Simulation summary

Within PBE+D3(BJ), MoReS4 in C2/m is found to have a volume of the conventional unit cell (24 atoms) of 408.7 Å³.

Within LDA, Cs2SnHgBr6 in R-3 is found to have a volume of the conventional unit cell (hexagonal axes) of 1030 Å³ and a number of atoms in the cell of 30.

Within GGA-PBEsol, Sc2Mn3RuSi4 in C222 (remark: doubtful: it relaxed to a cell whose proportions differ from the given one's by over 8%) is found to have a volume of the conventional unit cell of 290.6 Å³ and a number of formula units Z of 2.

Within PET-OMAD-S (machine-learned potential), Cd4HgZnS6 in P3m1 is found to have a volume of the conventional unit cell of 286.9 Å³, a number of atoms in the cell of 12 and a volume per atom of 23.90 Å³.

Within rMS-RPBEl, Ta2NbPt in Fm-3m is found to have a volume of the conventional unit cell of 270.0 Å³ and a number of formula units Z of 4.

BaMn2Bi2 in P2_1/m was studied in r²SCAN (remark: not the ground state), where its volume of the conventional unit cell (Z = 2) equals 298.5 Å³.

CrIr2 in Cm was studied in GGA-PBEsol, where its volume of the conventional unit cell equals 158.0 Å³ and its number of atoms in the cell equals 12.

delafossite CoPdO2 was studied in PET-OMAD-S (machine-learned potential), where its volume of the conventional unit cell (hexagonal axes) equals 120.8 Å³, its number of atoms in the cell equals 12 and its volume per atom equals 10.06 Å³.

Within r²SCAN+rVV10, KInZr2O6 in P-1 is found to have a volume of the conventional unit cell (20 atoms) of 318.8 Å³ and a volume per atom of 15.94 Å³.

Al3AuO6 in P-1 was studied in r²SCAN, where its volume of the conventional unit cell equals 100.5 Å³, its number of formula units Z equals 1 and its volume per atom equals 10.05 Å³.

ordered In0.25Al0.75Sb0.25As0.75 in P3m1 was studied in r²SCAN, where its volume of the conventional unit cell (8 atoms) equals 206.4 Å³.

Zn3N2 in R-3c was studied in N12, where its volume of the conventional unit cell (hexagonal axes) equals 334.1 Å³, its number of formula units Z equals 6 and its volume per atom equals 11.14 Å³.

Within GGA-PBE, PdAuPb4Sb4 in C222 is found to have a volume of the conventional unit cell (20 atoms) of 568.3 Å³.

V3Co3AsP in C2 was studied in GGA-PBE, where its volume of the conventional unit cell equals 393.9 Å³ and its number of atoms in the cell equals 32.

Mg4AuIn in I422 was studied in r²SCAN, where its volume of the conventional unit cell (Z = 2) equals 260.3 Å³.

Within r²SCAN+U, LiVO(PO4) in Pnma is found to have a volume of the conventional unit cell of 335.0 Å³ and a number of atoms in the cell of 32.

Within PET-MAD-S 1.6+D3(BJ) (machine-learned potential), GaAl2P3 in Cc is found to have a volume of the conventional unit cell of 483.2 Å³ and a number of formula units Z of 4.

Within HSE, SrCaCdAsSb in Cmc2_1 is found to have a volume of the conventional unit cell (20 atoms) of 593.5 Å³.

Within HISS+SOC, Au3Ga2B in Pmm2 is found to have a volume of the conventional unit cell of 95.53 Å³ and a number of formula units Z of 1.

Within LDA, NaSbSSe in R3m is found to have a volume of the conventional unit cell (hexagonal axes) of 280.1 Å³ and a number of atoms in the cell of 12.

Within GGA-PBEsol, Zr4TiSiSb2 in I4/mcm is found to have a volume of the conventional unit cell (32 atoms) of 627.5 Å³ and a volume per atom of 19.61 Å³.

LiAg2Cd in Fm-3m was studied in GGA-PBEsol, where its volume of the conventional unit cell (Z = 4) equals 270.6 Å³.

Within HSEsol, MgZr3Pt2AgAl2 in Amm2 is found to have a volume of the conventional unit cell of 323.9 Å³ and a number of formula units Z of 2.

Sr3Ti2SnO9 in P-3m1 was studied in MACE-MPA-0 (machine-learned potential), where its volume of the conventional unit cell equals 191.1 Å³, its number of atoms in the cell equals 15 and its volume per atom equals 12.74 Å³.

Ni3VS4 in P-43m was studied in r²SCAN, where its volume of the conventional unit cell equals 143.8 Å³ and its number of atoms in the cell equals 8.

Within GGA-PBEsol, VSe in Cmcm is found to have a volume of the conventional unit cell (Z = 4) of 133.8 Å³.

Within r²SCAN, Li2Sr6Cd in Fmmm is found to have a volume of the conventional unit cell (Z = 4) of 1545 Å³.

Au in Fm-3m was studied in r²SCAN, where its volume of the conventional unit cell (4 atoms) equals 70.38 Å³ and its volume per atom equals 17.60 Å³.

9R-ZnS in R3m was studied in Stillinger-Weber (force field), where its volume of the conventional unit cell (hexagonal axes) equals 355.5 Å³ and its number of formula units Z equals 9.

Within r²SCAN, TaTi2Al6 in C222 is found to have a volume of the conventional unit cell (Z = 2) of 298.9 Å³.

W4Ni in I4/m was studied in r²SCAN, where its volume of the conventional unit cell (10 atoms) equals 150.7 Å³.

Within GGA-PBE, A15 V3Ga is found to have a volume of the conventional unit cell (8 atoms) of 109.6 Å³.